1. (11-20) Al3Pd2Y surface (space group P6/mmm, no. 191): r²SCAN workfunction 4.22 eV
2. Ti3Ni4Sb4 (space group I-42m), holes: r²SCAN with spin–orbit coupling (remark: The undoped crystal's own electrons and holes change the coefficient by 10 μV/K or more up to 10¹⁸ per cm³ at 600 K and up to 10²⁰ at 900 K, and the second set's often at heavier doping and lower temperature too. Those values, of which some even have their sign reversed, hang on the gap, and on giving electrons and holes the same relaxation time. HSE06 gives these bands a gap of 0.81 eV) peak τ-scaled power factor σS²/τ at room temperature 22 ×10¹⁰ W/(m K² s), peak τ-scaled power factor σS²/τ at 600 K 48 ×10¹⁰ W/(m K² s), peak τ-scaled power factor σS²/τ at 900 K 58 ×10¹⁰ W/(m K² s)
3. thallium cadmium chloride (TlCdCl3) (space group Pnma, no. 62): r²SCAN+rVV10 and r²SCAN electron Fröhlich coupling constant 4.51, electron polaron stabilization energy 100 meV, hole Fröhlich coupling constant 5.92, mean LO phonon frequency ω_LO 21 meV
4. zirconium disulfide (ZrS2) (space group P63mc, no. 186): r²SCAN+rVV10 4d orbital population per Zr atom (occupied states) 2.6, 3p orbital population per S atom (occupied states) 4.6, S 3p-band center vs. VBM (occupied states) -2.33 eV
5. AuLaBaTe3 (space group Cmcm, no. 63), p-type conduction: r²SCAN with spin–orbit coupling (remark: The undoped crystal's own electrons and holes change the coefficient by 10 μV/K or more up to 10¹⁸ per cm³ at 900 K, and the second set's often at heavier doping and lower temperature too. Those values hang on the gap, and on giving electrons and holes the same relaxation time. r2SCAN usually makes a gap too narrow. HSE06 gives these bands a gap of 1.17 eV) maximum power factor per unit relaxation time (PF/τ) for Seebeck magnitudes ≥ 100 μV/K at room temperature 3.2 ×10¹⁰ W/(m K² s)
6. Au2CaSb (space group Pmmm, no. 47): r²SCAN ρ × λ (worst axis) 44.1 ×10⁻¹⁶ Ω m²
7. MgPtIn4 (space group I4/mcm): r²SCAN free-carrier plasma frequency 4.83 eV, Fermi-surface rms average of v_F 7.25 ×10⁵ m/s, interconnect figure of merit ρλ 16.7 ×10⁻¹⁶ Ω m², ħω_p,min 3.99 eV, maximum plasma energy ħω_p 6.18 eV, product of bulk resistivity and mean free path (ρ_0λ) along the optimal axis 11.4 ×10⁻¹⁶ Ω m²
8. monoclinic Pd5B2(100) covered by tetragonal In(101): r²SCAN+rVV10 work of separation 2.77 J m-2, shortest nearest-neighbour distance across the interface 2.72 Å
9. YNi2In (space group P63/mmc), (10-10) surface, 11.3 Å film: GGA-PBEsol computed energy band gap 0.00 eV
10. TmNaS2 (space group R-3m, no. 166), T/K = 300: r²SCAN median speed of heat-carrying phonons along the lowest-κ direction 1.9 km s⁻¹, median lifetime of phonons carrying heat along the worst-conducting direction 31 ps
11. β-Al0.25Ga1.75O3/β-Al0.5In0.25Ga1.25O3 heterojunction, strained to β-Al0.5In0.25Ga1.25O3 (−201): a dielectric-dependent hybrid with spin–orbit coupling conduction-band offset (β-Al0.5In0.25Ga1.25O3 minus β-Al0.25Ga1.75O3) 0.123 eV, computed band gap of β-Al0.25Ga1.75O3 5.14 eV, computed band gap of β-Al0.5In0.25Ga1.25O3 5.13 eV
12. ZrIn2S3 (space group P21/m, no. 11): r²SCAN+rVV10 (remark: without LO-TO splitting) highest phonon wavenumber at q = 0 (without LO–TO splitting) 326 cm⁻¹
13. Zn4Se3Te (space group Pmm2, no. 25), H_i^{0} center, 32-atom supercell, referenced to the pure elements: r²SCAN+rVV10+SOC energy of formation 2.41 eV
14. PbSe (space group P63mc): r²SCAN+rVV10 energy above the convex hull 56 meV atom⁻¹, cohesion energy 3.52 eV atom⁻¹, crystallographic density D_x 8.03 g/cm3, formation energy per atom including spin-orbit coupling -0.514 eV atom⁻¹ [lab value: PbSe (Fm-3m): cohesive energy 523 kJ/mol (heats of formation), density 8.1 g/cm³ (300 K); PbSe (cubic, Fm-3m): formation enthalpy -100 kJ/mol, or -0.5182 eV/atom (298 K)]
15. (001) Ag2Ca3Sr2 surface (space group C2/m, no. 12), outermost layer a half-occupied layer of Ca, subsurface Sr: r²SCAN surface energy 0.52 J m-2
16. AgSb(SO4)2 (space group R-3), holes: HSE06 with spin–orbit coupling S at carrier concentration 1e+18 cm⁻³ and T = 600 K 823 μV/K, S at carrier concentration 1e+19 cm⁻³ and T = 600 K 625 μV/K, S at carrier concentration 1e+20 cm⁻³ and T = 600 K 426 μV/K, S at carrier concentration 1e+21 cm⁻³ and T = 600 K 223 μV/K
17. VSnMgCl6 (space group P-31c, no. 163), 119Sn Mössbauer effect: r²SCAN Sn IS vs. CaSnO3 or SnO2 4.41 mm/s, Sn quadrupole splitting 0.13 mm/s, main component V_zz of the EFG tensor at Sn -1.55 ×10²¹ V/m², EFG asymmetry parameter η at the Sn site 0.00
18. Sn2Mn3Se2 (space group R-3m, no. 166), Sb_Sn center (12-fold site), substitution level 1/8: MS-B86bl (remark: doubtful: it includes the strain energy of another functional's geometry) substitutional energy 0.31 eV
19. ZrSr5BaO8 (space group Immm, no. 71): HSE cell parameter a 7.166 Å, cell length b 7.329 Å, c lattice constant 10.27 Å, crystallographic density D_x 4.894 g/cm3, mean nearest-neighbour (NN) spacing 2.358 Å
20. U3F12·H2O (space group Cm, no. 8): HSE computed energy band gap 3.23 eV [lab value: band gap 3.8 eV]
21. hexagonal Li3P(10-11) covered by tetragonal Nb4O5(101): r²SCAN+rVV10 (remark: this method failed a lab check: work of separation) work of separation 2.12 J m-2
22. InK2P2S7 (space group C2/m, no. 12): r²SCAN with spin–orbit coupling spin splitting of the valence band 0.00 meV, valence-band spin-splitting strength α_v 0.00 eV Å, SOC-induced conduction-band spin splitting 0.00 meV, SOC-induced spin-splitting parameter α (conduction band) 0.00 eV Å
23. Fm-3m Pd(100) on R3c Ag3AsS3(11-20): r²SCAN+rVV10 (remark: this method failed a lab check: work of separation) work of separation 2.17 J m-2
24. ZnGdFrSe3 (space group Cmcm, no. 63): r²SCAN+rVV10 effective mass of holes in the a direction 0.31 m_0, hole effective mass along c 2.8 m_0, hole eff. mass (b direction) 5.7 m_0
25. FeSi64 (space group P-43m), (100) surface, ending in 8 Si over FeSi8: r²SCAN workfunction 4.76 eV
26. AgCoZr2 (space group P4/mmm, no. 123): r²SCAN ε_2^inter(3 eV) 13, ε_2^inter(5 eV) 8.1
27. HgZn2SbI3 (space group Pm, no. 6): PET-OMAD-S (machine-learned potential) atomic volume 36.7 Å3/atom
28. Pt4Mg3Y2 (space group P21/c, no. 14): r²SCAN atomic volume 19.5 Å3/atom
29. Ru2Ba3P4 (space group C2/c, no. 15): r²SCAN E_f -1.00 eV atom⁻¹
30. Ti3ScN4 (space group Cmmm, no. 65): PBEsol+DMFT at 600 K, paramagnetic DMFT mass enhancement 1.18, Sommerfeld constant per formula unit calculated within DMFT 8.7 mJ/(mol K²), instantaneous on-site magnetic moment m_inst (DMFT) 1.421 μB, DMFT local moment m_loc on long timescales 0.10 μB, paramagnetic DMFT band gap 0.0 eV
31. Sr2As6O11 (space group P1, no. 1), free carriers (electrons): HSE06 with spin–orbit coupling peak τ-scaled power factor σS²/τ at room temperature 7.3 ×10¹⁰ W/(m K² s), peak τ-scaled power factor σS²/τ at 600 K 12 ×10¹⁰ W/(m K² s), peak τ-scaled power factor σS²/τ at 900 K 14 ×10¹⁰ W/(m K² s)
32. V3OF11 (space group P1): r²SCAN+U+rVV10 E_f -2.85 eV atom⁻¹